First-principles data

At the DFT-r2SCAN level, GaSb3Zr2 (space group P-4m2) shows a heat of formation of -0.66 eV per atom.
At the DFT-r2SCAN level, AuSi2Y (space group P21/m) shows a heat of formation of -0.60 eV per atom.
At the DFT-r2SCAN level, Ba3LaRu2O9 (space group P63/mmc) shows a heat of formation of -2.45 eV per atom.
According to r²SCAN+U, iron-iodine boracite (Fe3B7O13I) (space group F-43c) has a heat of formation of -2.33 eV per atom.
At the DFT-r2SCAN level, Al2Cu2Zn (space group Pmmn) shows a heat of formation of -0.18 eV per atom.
According to DFT-r2SCAN, Am4B3LaO10 (space group Cm) has a heat of formation of -2.95 eV per atom.
At the DFT-PBEsol level, HfN3RuZr (space group P3m1) shows a heat of formation of -1.18 eV per atom.
According to DFT-PBEsol, In2Ru3Ta (space group P4/mmm) has a heat of formation of -0.19 eV per atom.
At the DFT-HSE06 level, GeNi3Ru3Si5 (space group P4mm) shows a heat of formation of -0.51 eV per atom.
At the DFT-r2SCAN level, Sr2GaPaO6 (space group P21/c) shows a heat of formation of -3.18 eV per atom.
At the DFT-HSE06 level, IMgRbTe (space group P3m1) (remark: doubtful: it includes the strain energy of another functional's geometry) shows a heat of formation of -1.27 eV per atom.
According to r²SCAN+rVV10, C4H3CuI2N2 (space group P21/c) has a heat of formation of 0.05 eV per atom.
At the DFT-r2SCAN level, Co2NbNi (space group R-3m) shows a heat of formation of -0.12 eV per atom.
According to DFT-r2SCAN, CsOH (space group Pnma) has a heat of formation of -1.41 eV per atom. When CsOH (alpha) is measured, the formation enthalpy is -416.73 kJ/mol (single crystal, 298.15 K, solution and hydrolysis calorimetry).
At the r²SCAN+rVV10 level, Nd2O3 (neodymium sesquioxide) (space group P-3m1) shows a heat of formation of -3.67 eV per atom. Experiment gives Nd2O3 (P-3m1) a formation enthalpy of -1809 kJ/mol (A-type).
According to DFT-PBEsol, Ba2GeHg (space group Fm-3m) has a heat of formation of -0.57 eV per atom.
At the DFT-PBEsol level, AuGaSrZn2 (space group Imm2) shows a heat of formation of -0.42 eV per atom.
At the DFT-PBEsol level, Al2Ca4Cu5Zn (space group Amm2) shows a heat of formation of -0.21 eV per atom.
At the r²SCAN+rVV10 level, Ba3HgTl (space group Cmcm) shows a heat of formation of -0.49 eV per atom.
At the AM05 level, MgMnRh2 (space group R-3m) (remark: doubtful: it includes the strain energy of another functional's geometry) shows a heat of formation of -0.24 eV per atom.
At the DFT-r2SCAN level, CuRhYb (space group Imma) shows a heat of formation of -0.50 eV per atom.
According to r²SCAN+rVV10, F6H6O2Zr (space group C2/c) has a heat of formation of -2.29 eV per atom.
At the r²SCAN+rVV10 level, a random alloy of AgIn0.35Al0.65Te2 (space group I-42d) shows a heat of formation of -0.37 eV per atom.
According to DFT-r2SCAN, Ca2Cu3Ge (space group P63/mmc) has a heat of formation of -0.28 eV per atom.
At the DFT-r2SCAN level, Ag3Al2TaTi4 (space group P4mm) shows a heat of formation of -0.09 eV per atom.
According to AM05, Br6CdSi (space group R-3) has a heat of formation of -0.65 eV per atom.
According to r²SCAN+U, CaFeLaMnO6 (space group Pc) has a heat of formation of -2.72 eV per atom.
At the DFT-PBEsol level, CdCu4In (space group F-43m) shows a heat of formation of -0.01 eV per atom.
At the DFT-r2SCAN level, Al2Ir2Mg (space group P4/mbm) shows a heat of formation of -0.81 eV per atom.
According to PET-OMat-S (machine-learned potential), K2SCl4I2 (space group I4/mmm) has a heat of formation of -0.98 eV per atom.
According to r²SCAN+rVV10, FeSe3Sn (space group P-1) has a heat of formation of -0.33 eV per atom.
At the r²SCAN+U level, MnO7P2Rb (space group P21/c) shows a heat of formation of -2.46 eV per atom.